formula & symmetry & theory & energy of formation [eV/atom] \\
\hline
rhombohedral Ba3Cr2S6 & #167 & r²SCAN & -1.80 \\